DFT results

Within r²SCAN, ordered Sr0.5Ca0.5Pd2In (P-6m2) is found to have a ratio of absorption cross-section to particle volume for a small sphere suspended in water at wavelengths of 400 to 700 nm of 33 μm²/μm³ and a ratio of absorption cross-section to particle volume for a small sphere suspended in water at wavelengths of 700 to 1350 nm of 6.6 μm²/μm³.
Within r²SCAN, AgAuZn (Imm2) is found to have a ratio of absorption cross-section to particle volume for a small sphere suspended in water at wavelengths of 400 to 700 nm of 25 μm²/μm³ and a ratio of absorption cross-section to particle volume for a small sphere suspended in water at wavelengths of 700 to 1350 nm of 1.3 μm²/μm³.
Ni7TaP2 (I4/mmm) was studied in r²SCAN, where its ratio of absorption cross-section to particle volume for a small sphere suspended in water at wavelengths of 400 to 700 nm equals 13 μm²/μm³ and its ratio of absorption cross-section to particle volume for a small sphere suspended in water at wavelengths of 700 to 1350 nm equals 3.9 μm²/μm³.
Sc2Mg3Zn3 (Pm) was studied in r²SCAN, where its ratio of absorption cross-section to particle volume for a small sphere suspended in water at wavelengths of 400 to 700 nm equals 19 μm²/μm³ and its ratio of absorption cross-section to particle volume for a small sphere suspended in water at wavelengths of 700 to 1350 nm equals 5.3 μm²/μm³.
Within r²SCAN, Ru3TiZr2 (P4/mmm) is found to have a ratio of absorption cross-section to particle volume for a small sphere suspended in water at wavelengths of 400 to 700 nm of 8.2 μm²/μm³ and a ratio of absorption cross-section to particle volume for a small sphere suspended in water at wavelengths of 700 to 1350 nm of 4.1 μm²/μm³.
Within r²SCAN, Al2Zn3Pd2 (C2/m) is found to have a ratio of absorption cross-section to particle volume for a small sphere suspended in water at wavelengths of 400 to 700 nm of 15 μm²/μm³ and a ratio of absorption cross-section to particle volume for a small sphere suspended in water at wavelengths of 700 to 1350 nm of 4.3 μm²/μm³.
niobium tin carbide MAX phase was studied in r²SCAN, where its ratio of absorption cross-section to particle volume for a small sphere suspended in water at wavelengths of 400 to 700 nm equals 15 μm²/μm³ and its ratio of absorption cross-section to particle volume for a small sphere suspended in water at wavelengths of 700 to 1350 nm equals 5.1 μm²/μm³.
Within r²SCAN+rVV10, Sr3Sb2O (Cmcm) is found to have a ratio of absorption cross-section to particle volume for a small sphere suspended in water at wavelengths of 400 to 700 nm of 22 μm²/μm³ and a ratio of absorption cross-section to particle volume for a small sphere suspended in water at wavelengths of 700 to 1350 nm of 13 μm²/μm³.
Sr2CuAuSb2 (P-6m2) was studied in r²SCAN+rVV10, where its ratio of absorption cross-section to particle volume for a small sphere suspended in water at wavelengths of 400 to 700 nm equals 13 μm²/μm³ and its ratio of absorption cross-section to particle volume for a small sphere suspended in water at wavelengths of 700 to 1350 nm equals 1.2 μm²/μm³.
Au5LaSi2 (Immm) was studied in r²SCAN, where its ratio of absorption cross-section to particle volume for a small sphere suspended in water at wavelengths of 400 to 700 nm equals 18 μm²/μm³ and its ratio of absorption cross-section to particle volume for a small sphere suspended in water at wavelengths of 700 to 1350 nm equals 6.5 μm²/μm³.
In2Ag3Y4 (C2/m) was studied in r²SCAN, where its ratio of absorption cross-section to particle volume for a small sphere suspended in water at wavelengths of 400 to 700 nm equals 19 μm²/μm³ and its ratio of absorption cross-section to particle volume for a small sphere suspended in water at wavelengths of 700 to 1350 nm equals 5.7 μm²/μm³.
Zn11Ni2 (I-43m) was studied in r²SCAN, where its ratio of absorption cross-section to particle volume for a small sphere suspended in water at wavelengths of 400 to 700 nm equals 9.3 μm²/μm³ and its ratio of absorption cross-section to particle volume for a small sphere suspended in water at wavelengths of 700 to 1350 nm equals 2.6 μm²/μm³.